Li2AgSiF8 in Cmmm
functional: r2SCAN
d$_{NN}$(Si–F): 1.68 angstrom
d$_{NN}$(Li–F): 2.00 angstrom
d$_{NN}$(Ag–F): 2.01 angstrom

RuNi$_{4}$V in Cmcm, No. 63
functional: r2SCAN
shortest Ni–Ni distance: 2.31 angstrom
d$_{NN}$(V–Ru): 2.43 angstrom

AlZnV$_{4}$C$_{2}$ in P$\bar{6}$m2, No. 187
functional: r2SCAN
d$_{NN}$(V–C): 1.99 angstrom
d$_{NN}$(V–Al): 2.73 angstrom
d$_{NN}$(V–Zn): 2.73 angstrom

C$_{15}$H$_{12}$Cl$_{2}$O$_{2}$ in P$\bar{1}$, No. 2
functional: r²SCAN+rVV10
d$_{NN}$(H–O): 1.01 angstrom
d$_{NN}$(C–H): 1.08 angstrom
d$_{NN}$(C–O): 1.23 angstrom
shortest C–C distance: 1.39 angstrom
d$_{NN}$(C–Cl): 1.74 angstrom

Tl3Er2YS6 in C2/m
functional: r²SCAN+rVV10
d$_{NN}$(Er–S): 2.72 angstrom
d$_{NN}$(Y–S): 2.74 angstrom
d$_{NN}$(Tl–S): 3.20 angstrom

BaBe2CoF8 in C2/m
functional: r²SCAN+U
d$_{NN}$(Be–F): 1.51 angstrom
d$_{NN}$(Co–F): 1.97 angstrom
d$_{NN}$(Ba–F): 2.65 angstrom

TaBaTlS$_{4}$ in P2$_{1}$/m, No. 11
functional: r²SCAN+rVV10
d$_{NN}$(Ta–S): 2.26 angstrom
d$_{NN}$(Ba–S): 3.15 angstrom
d$_{NN}$(Tl–S): 3.31 angstrom

ZnPt$_{2}$Y in Pnma, No. 62
functional: r2SCAN
d$_{NN}$(Pt–Zn): 2.53 angstrom
d$_{NN}$(Y–Zn): 2.96 angstrom

GaMnSi in I4/mmm, No. 139
functional: r2SCAN
d$_{NN}$(Mn–Si): 2.33 angstrom
shortest Ga–Ga distance: 2.53 angstrom

SnZnIrRu in F$\bar{4}$3m, No. 216
functional: r2SCAN
d$_{NN}$(Ir–Zn): 2.69 angstrom
d$_{NN}$(Ru–Sn): 2.69 angstrom
d$_{NN}$(Ru–Zn): 2.69 angstrom

In$_{6}$ScY$_{5}$ in Immm, No. 71
functional: r2SCAN
d$_{NN}$(Sc–In): 3.13 angstrom
d$_{NN}$(Y–In): 3.19 angstrom

Ca3Y2Si3O12 in Ia-3d
functional: r2SCAN
d$_{NN}$(Si–O): 1.65 angstrom
d$_{NN}$(Y–O): 2.23 angstrom
d$_{NN}$(Ca–O): 2.45 angstrom